Computed values

Calculations on orthorhombic ScTe3 (Cmcm, orthorhombic) with r2SCAN+rVV10 yield a reflectivity (450 nm) of 50 %, a reflectivity (550 nm) of 51 %, a reflectivity (633 nm) of 52 % and a reflectivity (650 nm) of 52 %.
Calculations on La in place of Ti at the interface of TiSi(101) on Si(001) (1.69×10¹⁴ per cm²) with HSE06 (remark: another sort of site lies lower; an idealized interface; the same calculation in r2SCAN failed its lab check) yield an electron Schottky barrier height of 0.47 eV and a p-type Schottky barrier height of 0.69 eV.
Calculations on a (112)-oriented tetragonal PtMn3 surface (I4/mmm, tetragonal) (PtMn3-terminated, with PtMn3 beneath) with r2SCAN yield a surface energy σ of 1.7 J/m².
Calculations on cubic In5S8 (F-43m, cubic) with r2SCAN yield a reflectivity (450 nm) of 21 %, a reflectivity (550 nm) of 20 %, a reflectivity (633 nm) of 18 % and a reflectivity (650 nm) of 18 %.
Calculations on the Fm-3m YSe(100)/F-43m AlSb(100) interface with r2SCAN+rVV10 (remark: this method failed a lab check: work of separation) yield a work of separation of 0.994 J/m².
With HISS, we obtain for trigonal SnPb2SSe2 (P-3m1, trigonal) (+2% (10-10) biaxial strain) a calculated minimum direct band gap of 0.570 eV, an elastic strain energy of 6.434 meV atom⁻¹ and an avg. in-plane stress (+ = tension) of 1.839 GPa.
With r2SCAN, we obtain for hexagonal PtMgCa (P-62m, hexagonal) a reflectance dip wavelength of 410 nm and a reflectance at the local minimum of the reflection spectrum of 40 %.
With r2SCAN, we obtain for cubic InAuPtMg (F-43m, cubic) a nearest-neighbour bond length d(Mg–Au) of 2.83 Å, a nearest-neighbour bond length d(Mg–Pt) of 2.83 Å and a nearest-neighbour bond length d(Pt–In) of 2.83 Å.
Calculations on monoclinic Ra2YB2O6Cl (P21/m, monoclinic) with r2SCAN yield a mean atoms-in-molecules (AIM) basin volume for Ra of 28.5 Å³, a mean atoms-in-molecules (AIM) basin volume for Y of 12.3 Å³, a mean atoms-in-molecules (AIM) basin volume for B of 1.7 Å³, a mean atoms-in-molecules (AIM) basin volume for O of 15.9 Å³ and a mean atoms-in-molecules (AIM) basin volume for Cl of 33.2 Å³.
Calculations on orthorhombic Sc2Se3 (Immm, orthorhombic) with r2SCAN (remark: without LO-TO splitting) yield a highest phonon wavenumber at q = 0 (without LO–TO splitting) of 279 1/cm.
Calculations on orthorhombic AuRbCs3 (Cmcm, orthorhombic) with r2SCAN+rVV10 yield a principal EFG component V_zz at the Rb site of -1.80 ×10²¹ V/m², an electric field gradient asymmetry η at the rubidium nucleus of 0.11, an absolute value of the nuclear quadrupole coupling constant of rubidium of 5.80 MHz and a highest nuclear quadrupole resonance frequency of rubidium of 2.90 MHz.
With r2SCAN, we obtain for tetragonal PtRu2Ta (P4/mmm, tetragonal) a 5d-projected local density of states at the Fermi level per eV per tantalum atom of 0.28, a 4d-projected local density of states at the Fermi level per eV per ruthenium atom of 0.95 and a 5d-projected local density of states at the Fermi level per eV per platinum atom of 0.26.